{"compound": "alpha-Al2O3", "space_group": "R-3c", "system": "Mg on Al's site next to Mg on Al's site", "method": "PBE0", "remark": "the host may rearrange around Mg_Al–Mg_Al(+2)", "transition level above valence band (+2/+1) [eV]": 0.40}
{"compound": "silicon", "system": "substitutional Au impurity complexed with a substitutional Ga impurity", "method": "r²SCAN", "remark": "at or just beyond a band edge in HSE06", "transition level above valence band (+2/+1) [eV]": -0.18}
{"compound": "sinoite (disilicon dinitride oxide)", "system": "Si vacancy defect", "method": "r²SCAN with HSE06 band edges", "remark": "further charges may be stable", "transition level above valence band (-3/-4) [eV]": 4.43, "transition level below conduction band (-3/-4) [eV]": 2.17}
{"compound": "barium aluminum niobate", "space_group": "Fm-3m", "system": "N atom occupying an O lattice site", "method": "HSE06", "transition level above valence band (+1/0) [eV]": 1.39, "transition level below conduction band (+1/0) [eV]": 3.10, "transition level above valence band (0/-1) [eV]": 1.56, "transition level below conduction band (0/-1) [eV]": 2.93}
{"compound": "HZO", "space_group": "Pc", "system": "Sr atom occupying a Hf lattice site complexed with an Y atom occupying a Hf lattice site, ordered alloy structure", "method": "r²SCAN", "remark": "the host may rearrange around Sr_Hf–Y_Hf(+1)", "transition level above valence band (+1/0) [eV]": 0.06}
{"compound": "Cs3Al2Sb3", "space_group": "P2_1/m", "system": "Sb-on-Al antisite defect", "method": "r²SCAN+rVV10 with HSE06 band edges", "transition level above valence band (+1/0) [eV]": 0.16, "transition level below conduction band (+1/0) [eV]": 1.09, "transition level above valence band (0/-1) [eV]": 1.14, "transition level below conduction band (0/-1) [eV]": 0.12, "transition level above valence band (-1/-2) [eV]": 1.26, "transition level below conduction band (-1/-2) [eV]": 0.00}
{"compound": "copper aluminum ditelluride", "space_group": "I-42d", "system": "Mg atom occupying a Cu lattice site", "method": "HSE06", "transition level above valence band (+1/-1) [eV]": 1.87, "transition level below conduction band (+1/-1) [eV]": 0.39}
{"compound": "HgCdO2", "space_group": "C2/m", "system": "Cd vacancy defect", "method": "r²SCAN with HSE06 band edges", "remark": "further charges may be stable; The perfect crystal gains by a distortion that a defect or a carrier set off in the larger supercell, so it is probably unstable at 0 K, and these numbers are for the undistorted form", "transition level above valence band (+2/0) [eV]": 0.31, "transition level below conduction band (+2/0) [eV]": 1.62, "transition level above valence band (0/-2) [eV]": 0.72, "transition level below conduction band (0/-2) [eV]": 1.21}
{"compound": "SnTa2O6", "space_group": "C2/c", "system": "Ni atom occupying a Ta lattice site", "method": "HSE06", "remark": "further charges may be stable", "transition level above valence band (-2/-3) [eV]": 0.53, "transition level below conduction band (-2/-3) [eV]": 2.51}
{"compound": "YBiSe3", "space_group": "P2_1/m", "system": "Se self-interstitial", "method": "HSE06", "remark": "further charges may be stable", "transition level above valence band (0/-2) [eV]": 1.45, "transition level below conduction band (0/-2) [eV]": 0.47}
{"compound": "HfSnO4", "space_group": "Cmmm", "system": "Al atom occupying a Hf lattice site", "method": "r²SCAN with HSE06 band edges", "remark": "further charges may be stable", "transition level above valence band (0/-1) [eV]": 1.06, "transition level below conduction band (0/-1) [eV]": 3.06}
{"compound": "RbH2I3O9", "space_group": "P1", "system": "H self-interstitial", "method": "HSE06", "transition level above valence band (+1/-1) [eV]": 2.72, "transition level below conduction band (+1/-1) [eV]": 2.12}
{"compound": "BaV2O6", "space_group": "C222", "system": "Ba vacancy, site 2a at 0 0 0", "method": "r²SCAN with HSE06 band edges", "remark": "further charges may be stable", "transition level above valence band (+3/0) [eV]": 1.18, "transition level below conduction band (+3/0) [eV]": 3.16, "transition level above valence band (0/-2) [eV]": 1.54, "transition level below conduction band (0/-2) [eV]": 2.80}
{"compound": "Ga3AlN4", "space_group": "Cm", "system": "N-on-Al antisite defect", "method": "r²SCAN with HSE06 band edges", "transition level above valence band (-1/-2) [eV]": 3.56, "transition level below conduction band (-1/-2) [eV]": 0.17}
{"compound": "tin(II) monofluorophosphate", "space_group": "P2_1/c", "system": "S atom occupying a F lattice site", "method": "r²SCAN+rVV10 with HSE06 band edges", "transition level above valence band (0/-1) [eV]": 1.72, "transition level below conduction band (0/-1) [eV]": 2.73}
{"compound": "CuPt-ordered In2AsP", "system": "P-on-In antisite defect, at (0, 0, 0), Wyckoff 3a", "method": "HSE06", "transition level above valence band (+2/+1) [eV]": 0.81, "transition level below conduction band (+2/+1) [eV]": 0.02, "transition level above valence band (+1/0) [eV]": 0.83, "transition level below conduction band (+1/0) [eV]": 0.00}
{"compound": "10H-silicon carbide", "space_group": "P3m1", "system": "As atom occupying a Si lattice site, 1c site (2/3, 1/3, 0.7)", "method": "r²SCAN with HSE06 band edges", "transition level above valence band (+1/0) [eV]": 2.84, "transition level below conduction band (+1/0) [eV]": 0.06, "experiment": "SiC (4H, P63mc): defect level below the conduction band = 67 meV (for As, donor, hexagonal site, Hall effect), defect level below the conduction band = 127 meV (for As, donor, cubic site)"}
{"compound": "Ba2Ge2Te5", "space_group": "Pna2_1", "system": "H in an interstitial position", "method": "HSE06", "transition level above valence band (+1/-1) [eV]": 1.14, "transition level below conduction band (+1/-1) [eV]": 0.20}
{"compound": "Ba2CaBi2", "space_group": "Cmc2_1", "system": "Ba self-interstitial", "method": "HSE06", "remark": "further charges may be stable", "transition level above valence band (+2/+1) [eV]": 1.23, "transition level below conduction band (+2/+1) [eV]": 0.13}
{"compound": "CaGa2O4", "space_group": "P21/c", "system": "Ga vacancy, site 4e at 0.3 0.1 0.89", "method": "HSE06", "transition level above valence band (+3/+1) [eV]": 1.50, "transition level below conduction band (+3/+1) [eV]": 3.39, "transition level above valence band (+1/-1) [eV]": 1.90, "transition level below conduction band (+1/-1) [eV]": 2.98, "transition level above valence band (-1/-3) [eV]": 2.94, "transition level below conduction band (-1/-3) [eV]": 1.94}
{"compound": "minrecordite (CaZn(CO3)2)", "system": "Zn vacancy defect", "method": "HSE06", "remark": "further charges may be stable", "transition level above valence band (-1/-2) [eV]": 1.14, "transition level below conduction band (-1/-2) [eV]": 5.04}
{"compound": "Al5As3S3", "space_group": "Pmm2", "system": "N atom occupying a S lattice site, Wyckoff site 2h, x = 0.5, y = 0.34, z = 0.27", "method": "r²SCAN with HSE06 band edges", "remark": "further charges may be stable", "transition level above valence band (0/-1) [eV]": 0.64, "transition level below conduction band (0/-1) [eV]": 1.67}
{"compound": "Cd3BeSe4", "space_group": "P-43m", "system": "Cd vacancy defect", "method": "HSE06", "remark": "further charges may be stable", "transition level above valence band (+2/0) [eV]": 0.52, "transition level below conduction band (+2/0) [eV]": 1.60, "transition level above valence band (0/-2) [eV]": 1.02, "transition level below conduction band (0/-2) [eV]": 1.10}
{"compound": "Al2BiSb", "space_group": "I-42d", "system": "Si on Al's site", "method": "r²SCAN+rVV10 with HSE06 band edges", "remark": "further charges may be stable", "transition level above valence band (+1/-1) [eV]": 1.13, "transition level below conduction band (+1/-1) [eV]": 0.14}
{"compound": "germanium", "system": "Si–vacancy pair", "method": "HSE06", "remark": "Si_Ge–v_Ge(-4) is lower with its parts further apart; at or just beyond a band edge in HSE06", "transition level above valence band (-3/-4) [eV]": 0.76, "transition level below conduction band (-3/-4) [eV]": -0.01}
{"compound": "BaSrZn2O2Se2", "space_group": "P3m1", "system": "La atom occupying a Ba lattice site", "method": "HSE06", "transition level above valence band (+1/0) [eV]": 3.11, "transition level below conduction band (+1/0) [eV]": 0.03}
{"compound": "rutile germanium dioxide", "space_group": "P4_2/mnm", "system": "Al atom occupying a Ge lattice site complexed with a N atom occupying an O lattice site", "method": "PBE0", "remark": "Al_Ge–N_O(+3) has rearranged away from the named sites", "transition level above valence band (+3/-1) [eV]": 1.53}
{"compound": "GaAl3P4", "space_group": "P-43m", "system": "O atom occupying a P lattice site", "method": "HSE06", "transition level above valence band (+1/0) [eV]": 1.69, "transition level below conduction band (+1/0) [eV]": 0.62, "transition level above valence band (0/-1) [eV]": 1.84, "transition level below conduction band (0/-1) [eV]": 0.47}
{"compound": "C20H14N2O8", "space_group": "P-1", "system": "H vacancy defect, Wyckoff position 2i (0.38, 0.3, 0.01)", "method": "HSE06", "remark": "further charges may be stable", "transition level above valence band (0/-1) [eV]": 0.83, "transition level below conduction band (0/-1) [eV]": 1.46}
{"compound": "indium antimonate", "space_group": "P2_1/c", "system": "N atom occupying an O lattice site, site multiplicity 4, Wyckoff letter e, coordinates 0.36 0.71 0.67", "method": "HSE06", "remark": "further charges may be stable", "transition level above valence band (0/-1) [eV]": 2.28, "transition level below conduction band (0/-1) [eV]": 0.46}
{"compound": "InSbSe", "space_group": "Cm", "system": "Br atom occupying a Se lattice site, at (0.89, 0, 0.22), Wyckoff 2a", "method": "HSE06", "remark": "further charges may be stable", "transition level above valence band (+1/-1) [eV]": 1.39, "transition level below conduction band (+1/-1) [eV]": 0.12}
{"compound": "CaMg2Bi2", "space_group": "P-3m1", "system": "Fe atom occupying a Mg lattice site", "method": "r²SCAN+rVV10 with HSE06 band edges", "transition level above valence band (+1/0) [eV]": 0.00, "transition level below conduction band (+1/0) [eV]": 1.12, "transition level above valence band (0/-1) [eV]": 0.59, "transition level below conduction band (0/-1) [eV]": 0.53}